Within DD-RSH-CAM, InAlTe3 (P21/m) (+1.2% shear strain between [010] and [001]) is found to have a calculated direct band gap of 1.488 eV.
Within r2SCAN+D3(BJ)-ATM, CaAg2SiSTe3 (Cm) is found to have a volume of 28.7 Å3/atom.
Within r2SCAN+U, Mn6O7F5 (Cm) is found to have a stiffness coefficient c46 of 34.2 GPa.
Ba2CoIr3Cu2 (Pm) was studied in r2SCAN, where its heat of formation equals -0.17 eV/atom.
Within r2SCAN, TmNi2B2C (I4/mmm) is found to have an ε_2 at 3 eV excluding the intraband (Drude) term of 13 and an ε_2 at 5 eV excluding the intraband (Drude) term of 5.4.
A native O interstitial in AgZnPO4 (P21) was studied in r2SCAN with HSE06 band edges, where its E_ZPL (electron capture, initial charge -1) equals 0.89 eV, its reorganization energy for electron capture by the q = -1 defect equals 1.34 eV, its average phonon energy ⟨ħω⟩ for electron trapping at a defect of charge -1 equals 51 meV and its classical ΔE_b for nonradiative electron capture at charge -1 equals 0.04 eV.
A (110) slab of Mg2CdS3 (Cmc21) was studied in r2SCAN, where its surface energy γ equals 0.55 J m⁻².
Within PBEsol+DMFT at 600 K with a fixed double counting, paramagnetic, V2Mn2Fe2Si5 (Ibam) (double counting: fixed, kelvin: 600) is found to have a DMFT gap in the paramagnetic phase of 0.0 eV, a m*/m_band (DMFT) of 1.80, a DMFT-calculated electronic heat capacity coefficient per f.u. of 64.8 mJ/(mol K²), a largest long-lived local moment along one axis in paramagnetic DMFT of 0.67 Bohr magnetons and a maximum DMFT instantaneous local moment √⟨m_z²⟩ of 1.99 Bohr magnetons.
Within vdW-DF-cx, Be2SnSiAs4 (I-4) (+1.6% biaxial strain in the (110) plane) is found to have a volume of 21.2 Å3/atom.
Sn vacancy in Cu4CdZnSn2S8 (P-42m) (site 1d at 0.5 0.5 0) was studied in HSE06, where its (0/1+) donor level above the valence band equals 0.67 eV, its (0/1+) donor level below the conduction band equals 0.47 eV, its (1−/0) acceptor level above the valence band equals 1.04 eV, its (1−/0) acceptor level below the conduction band equals 0.10 eV, its (2−/1−) double acceptor level above the valence band equals 1.07 eV and its (2−/1−) double acceptor level below the conduction band equals 0.07 eV.
Within r2SCAN, Sr3In3Ga8 (Immm) is found to have a Sr 4d projected DOS at the Fermi level (states/eV per Sr atom) of 0.28, an In 5s projected DOS at the Fermi level (states/eV per In atom) of 0.11, an In 5p projected DOS at the Fermi level (states/eV per In atom) of 0.25, a Ga 4s projected DOS at the Fermi level (states/eV per Ga atom) of 0.052 and a Ga 4p projected DOS at the Fermi level (states/eV per Ga atom) of 0.23.
Tl2Ga2S3Te (P3m1) (at 0.5 GPa) was studied in evGW0@r2SCAN, where its calculated E_g equals 0.68 eV.
A N substitutional on O in BiZn2VO6 (P-1) (site 2i at 0.44 0.62 0.19) was studied in r2SCAN with HSE06 band edges, where its emission FWHM at 300 K for electron capture in charge state 0 equals 0.60 eV.
Within r2SCAN, LuNi2Al3 (P6/mmm) is found to have a plasma frequency along the a axis of 3.9 eV and a plasma frequency ω_p along c of 5.0 eV.
Within HSE06 with spin–orbit coupling, Sr3Al2P4 (C2/c) is found to have a σ/τ (undoped, 900 K) of 2.3e-05 ×10¹⁸ per Ω m s.
Within r2SCAN+rVV10, BaSr3Te4 (Pm-3m) is found to have a barium electric field gradient (V_zz) of 0.00 ×10²¹ V/m², a strontium electric field gradient (V_zz) of 0.072 ×10²¹ V/m², an EFG asymmetry (Sr) of 0.00, a Sr quadrupolar coupling magnitude of 0.531 MHz and a frequency of the uppermost Sr NQR line of 0.089 MHz.